Computed values

Compound  Space group  Case  Functional  Remark  Result
L21 GaCo2Fe  -  under biaxial strain of +1.6% in the (001) plane  HSE03  -  density of states within about 0.2 eV of the Fermi energy 0.689 states/eV per atom; spin polarisation near the Fermi level -63.36 %; highest spin magnetic moment among all atomic sites 3.253 Bohr magnetons; ΔE vs. the undeformed cell 0.657 meV atom⁻¹; average in-plane stress (tensile positive) 2.385 GPa
Ag2Au  C2/m, monoclinic  -  DFT-PBEsol  -  density of states within about 0.2 eV of the Fermi energy 0.263 states/eV per atom
Sn2Al3FeY3(10-10) slab  P-62m, hexagonal  12.4 Å thin film  DFT-r2SCAN  -  density of states within about 0.2 eV of the Fermi energy 0.489 states/eV per atom
Sc2S  P63mc  -  LAK  -  density of states within about 0.2 eV of the Fermi energy 0.914 states/eV per atom
K2N2Cl  C2/m, monoclinic  +2.25% uniaxial strain parallel to [100]  SCAN  -  density of states within about 0.2 eV of the Fermi energy 0.536 states/eV per atom
Mn5Si  Cmmm  -  optB88-vdW  -  density of states within about 0.2 eV of the Fermi energy 1.239 states/eV per atom; spin polarisation near the Fermi level 37.71 %; highest spin magnetic moment among all atomic sites 2.136 Bohr magnetons
ZrHf2SeTe5  P3m1, trigonal  at 6 gigapascals  HISS+SOC  -  density of states within about 0.2 eV of the Fermi energy 0.178 states/eV per atom
AlNbHf2  P4/mmm, tetragonal  fixed Hf2ZrAl cell  DFT-PBEsol  -  density of states within about 0.2 eV of the Fermi energy 1.007 states/eV per atom; average band velocity magnitude at E_F 3.136 10⁵ m/s; free-carrier plasma energy averaged over all directions 4.199 eV; in-plane Drude plasma frequency 3.942 eV; ω_p ∥ c 4.670 eV; bulk resistivity × MFP, directional mean 11.22 10⁻¹⁶ Ω m²
TiTa2W2Mo4  C2/m  (100) surface, 19.2 Å film  DFT-r2SCAN  -  density of states within about 0.2 eV of the Fermi energy 0.640 states/eV per atom
Zn3Ca2  P-3m1, trigonal  -  LDA (VWN)  -  density of states within about 0.2 eV of the Fermi energy 0.678 states/eV per atom
Mo2Si  I4/mcm, tetragonal  +1.8% shear, axes [100] and [001]  r2SCAN+rVV10  -  density of states within about 0.2 eV of the Fermi energy 0.722 states/eV per atom
ZnFeLa2O6  R-3, rhombohedral  at 10 gigapascals  DFT-PBEsol  -  density of states within about 0.2 eV of the Fermi energy 0.528 states/eV per atom; spin polarisation near the Fermi level -100 %; highest spin magnetic moment among all atomic sites 1.607 Bohr magnetons
AgCu7  Fm-3m, cubic  -  WC  -  density of states within about 0.2 eV of the Fermi energy 0.318 states/eV per atom
Al2InBaGe  Imm2, orthorhombic  -  DFT-HSE06  -  density of states within about 0.2 eV of the Fermi energy 0.279 states/eV per atom
AgBrCl  Cm, monoclinic  -  DFT-r2SCAN  -  density of states within about 0.2 eV of the Fermi energy 0.734 states/eV per atom; average band velocity magnitude at E_F 3.185 10⁵ m/s
Pb2Rh3S2  R-3m, rhombohedral  under biaxial strain of -0.8% in the (0001) plane  rVV10+SOC  -  density of states within about 0.2 eV of the Fermi energy 0.530 states/eV per atom
PtPdSi2  P4mm, tetragonal  -  mTASK  -  density of states within about 0.2 eV of the Fermi energy 0.181 states/eV per atom; average band velocity magnitude at E_F 7.555 10⁵ m/s
Cu5NiPt4  -  (100)-oriented film, about 13 Å thick, orientation given in the ordered crystal's axes, with cobalt in place of the outermost copper  BLYP  -  density of states within about 0.2 eV of the Fermi energy 0.971 states/eV per atom; spin polarisation near the Fermi level -50.28 %; highest spin magnetic moment among all atomic sites 2.050 Bohr magnetons
NbZrHf2N4  P-6m2, hexagonal  -  r2SCAN+D3(BJ)-ATM+SOC  -  density of states within about 0.2 eV of the Fermi energy 0.353 states/eV per atom
LiRh2Si2  P4/mbm, tetragonal  fixed Rh2PdSi2 cell  r2SCAN+rVV10  -  density of states within about 0.2 eV of the Fermi energy 0.215 states/eV per atom
Ga3La2Ca  P4/mmm, tetragonal  -1.2% uniaxial strain parallel to [001]  DFT-HSE06  -  density of states within about 0.2 eV of the Fermi energy 0.554 states/eV per atom
Ni2PdPtFe6  P4mm, tetragonal  -  DFT-r2SCAN  -  density of states within about 0.2 eV of the Fermi energy 0.627 states/eV per atom; spin polarisation near the Fermi level -56.53 %; highest spin magnetic moment among all atomic sites 3.089 Bohr magnetons
InZnZr2  -  (100)-oriented film, approximately 11 Å in thickness, {110}-oriented in the parent tetragonal frame, tin in place of the outermost indium  DFT-HSE06  -  density of states within about 0.2 eV of the Fermi energy 0.574 states/eV per atom
PdMn2Cr  Fm-3m, cubic  -  DFT-HSE06  doubtful  density of states within about 0.2 eV of the Fermi energy 0.395 states/eV per atom; spin polarisation near the Fermi level -8.96 %; highest spin magnetic moment among all atomic sites 4.123 Bohr magnetons
AlZn2PdPt2Ti3(010) slab  Amm2, orthorhombic  19.3 Å thin film  HISS  -  density of states within about 0.2 eV of the Fermi energy 0.426 states/eV per atom
Sn5MnV2Si  C2, monoclinic  -  DFT-PBEsol  -  density of states within about 0.2 eV of the Fermi energy 0.564 states/eV per atom; spin polarisation near the Fermi level -37.62 %; highest spin magnetic moment among all atomic sites 2.515 Bohr magnetons
dhcp Pd  -  -0.8% uniaxial strain parallel to [11-20]  HSE12s  -  density of states within about 0.2 eV of the Fermi energy 0.973 states/eV per atom; average band velocity magnitude at E_F 3.765 10⁵ m/s; ΔE vs. the undeformed cell -17.61 meV atom⁻¹; uniaxial stress (tension positive) 5.363 GPa
Sb2CrO2Te3  I4/mmm, tetragonal  -  DFT-PBEsol  -  density of states within about 0.2 eV of the Fermi energy 0.530 states/eV per atom; spin polarisation near the Fermi level 28.24 %; modulus of rigidity (Hill average) 21.09 GPa; polycrystalline Young's modulus (Hill) 57.62 GPa; elastic constant C11 108.4 GPa; elastic constant C12 83.67 GPa
SnNb4C2P  P-6m2, hexagonal  fixed Nb4GaC2P cell  optB88-vdW  -  density of states within about 0.2 eV of the Fermi energy 0.420 states/eV per atom
Sn2Au2La  I4/mmm, tetragonal  fixed LaAu2Ge2 cell  DFT-PBEsol  -  density of states within about 0.2 eV of the Fermi energy 0.272 states/eV per atom
InZr3  P63/mmc, hexagonal  fixed Ti3In cell  DFT-PBEsol  -  density of states within about 0.2 eV of the Fermi energy 0.784 states/eV per atom
GaAl2P2As  I4mm, tetragonal  under biaxial strain of +1.5% in the (110) plane  DFT-r2SCAN  -  density of states within about 0.2 eV of the Fermi energy 0.395 states/eV per atom; ΔE vs. the undeformed cell 4.354 meV atom⁻¹; average in-plane stress (tensile positive) 2.687 GPa